Calculated properties

Formula  Space group  System  Functional  Remark  Formation energy E<sub>f</sub> [eV]
PtNi<sub>3</sub>Al<sub>4</sub>  I4/mmm  neutral Pt vacancy defect, 32-atom cell, from the pure elements  MACE-MPA-0 (machine-learned potential)  -  2.25
Hf2TaMoSi2  Pmn21  neutral Hf vacancy (9-fold site), 24-atom cell, from the pure elements  HSE06  doubtful: it includes the strain energy of another functional's geometry  5.50
Sc<sub>2</sub>IrCu  P4/mmm  neutral Sc-on-Ir antisite defect, 32-atom cell, from the pure elements  r2SCAN  -  3.30
PtInF<sub>6</sub>  P-1  neutral In vacancy defect, 32-atom cell, from the pure elements  PET-OMAD-S (machine-learned potential)  -  3.28
La<sub>3</sub>CuGeS<sub>7</sub>  P6<sub>3</sub>  neutral Cu vacancy defect, Cu-rich  r2SCAN  -  1.69
Sc<sub>3</sub>IrO<sub>6</sub>  R-3  neutral O vacancy defect, O-rich  r2SCAN  -  4.35
Pd6Sn2Te  P-62m  neutral Sn vacancy, 27-atom cell, from the pure elements  r2SCAN-L  doubtful: it includes the strain energy of another functional's geometry  1.57
VCoB<sub>3</sub>  Cmcm  neutral B vacancy defect, site 4c at 0 0.47 0.25, B-rich  r2SCAN  -  1.35
TiMoS<sub>3</sub>Se  R3m  neutral interstitial O atom, 24-atom cell, from the pure elements  rev-vdW-DF2  -  -1.88
Lu<sub>2</sub>ZnO<sub>4</sub>  C2/m  neutral interstitial Lu, 28-atom cell, from the pure elements  WC  doubtful: it includes the strain energy of another functional's geometry  -1.05
ordered In<sub>0.875</sub>Ga<sub>0.125</sub>P<sub>0.875</sub>Sb<sub>0.125</sub>  Cm  neutral Sb-on-P antisite defect (site 5 of 7), 32-atom cell, from the pure elements  PBEsol  -  0.76
C<sub>4</sub>H<sub>4</sub>O<sub>2</sub>N<sub>2</sub>  P-1  neutral N vacancy defect, site 2i at 0.26 0.95 0.67, N-rich  r2SCAN+rVV10  -  0.54
Ba<sub>2</sub>LaNbO<sub>6</sub>  R-3  neutral Nb-on-Ba antisite defect, 30-atom cell, from the pure elements  PET-OMat-S (machine-learned potential)  -  4.08
Ca3LaAl8  R3m  neutral Ca vacancy (next to 12 Al, 1 Ca and 3 La), 48-atom cell, from the pure elements  HSE06  doubtful: it includes the strain energy of another functional's geometry  1.80
Pd2ZnIn  Fm-3m  neutral Pd vacancy, 32-atom cell, from the pure elements  vdW-DF-C09  doubtful: it includes the strain energy of another functional's geometry  1.23
CsPd<sub>2</sub>Bi<sub>2</sub>  C2/m  neutral Bi vacancy defect, Bi-rich  r2SCAN+rVV10  -  1.73
CsLaPbF6  P3  neutral H interstitial, 27-atom cell, from the pure elements  r2SCAN  -  2.20
K(IF5)2(HF2)  I4/mcm  neutral K vacancy, K-rich  r2SCAN  -  7.33
K<sub>2</sub>Cd<sub>2</sub>STe<sub>2</sub>  C2/m  neutral interstitial O atom, 28-atom cell, from the pure elements  r2SCAN  -  -0.69
ZrMoS4  P-3m1  neutral S interstitial, 48-atom cell, from the pure elements  MS1  doubtful: it includes the strain energy of another functional's geometry  2.08
PtSnTa<sub>2</sub>Se<sub>8</sub>  P3m1  neutral Se vacancy defect (site 7 of 8), 36-atom cell, from the pure elements  PET-OMat-S (machine-learned potential)  doubtful: it includes the strain energy of another functional's geometry  2.39
Sc<sub>4</sub>SiSe<sub>3</sub>  I4/mmm  neutral Se vacancy defect (site 2 of 2), 32-atom cell, from the pure elements  SevenNet-0 (machine-learned potential)  -  3.74
ordered ScP<sub>0.5</sub>As<sub>0.5</sub>  P4/mmm  neutral As-on-P antisite defect, 32-atom cell, from the pure elements  HSE06  doubtful: it includes the strain energy of another functional's geometry  0.15
La<sub>6</sub>As<sub>2</sub>P<sub>3</sub>Se  P-1  neutral interstitial H atom, 36-atom cell, from the pure elements  HSE06  doubtful: it includes the strain energy of another functional's geometry  0.26
Cd6HgTe7  R3m  neutral Te vacancy (site 3 of 7), 42-atom cell, from the pure elements  HSE06  -  3.04
HfTi<sub>2</sub>GeO<sub>8</sub>  Pm  neutral O vacancy defect (site 7 of 8), 24-atom cell, from the pure elements  r2SCAN+rVV10  doubtful: it includes the strain energy of another functional's geometry  6.21
UFeGa<sub>5</sub>  P4/mmm  neutral Ga-on-Fe antisite defect, 28-atom cell, from the pure elements  PBEsol  doubtful: the run may have ended in a false, metastable or unconverged electronic or spin state  0.83
Cs<sub>5</sub>Nb<sub>2</sub>S<sub>4</sub>Br<sub>9</sub>  Immm  neutral Nb vacancy defect, 40-atom cell, from the pure elements  vdW-DF2  doubtful: it includes the strain energy of another functional's geometry  5.26
Nb<sub>2</sub>C  Pnma  neutral Nb vacancy defect, site 4c at 0.2 0.25 0.73, Nb-rich  r2SCAN  -  4.98
ordered In<sub>0.5</sub>Al<sub>0.5</sub>P<sub>0.5</sub>As<sub>0.5</sub>  I2<sub>1</sub>2<sub>1</sub>2<sub>1</sub>  neutral Al vacancy defect, 32-atom cell, from the pure elements  HSE06  doubtful: it includes the strain energy of another functional's geometry  5.47
ordered PdNiGe<sub>0.5</sub>Si<sub>0.5</sub>  P4mm  neutral Ge-on-Pd antisite defect (next to 4 Ge, 4 Ni, 4 Pd and 1 Si), 24-atom cell, from the pure elements  r2SCAN+rVV10  -  3.00
2H-MoSe<sub>2</sub>  -  neutral Mo vacancy defect, Mo-rich  r2SCAN+rVV10  -  6.08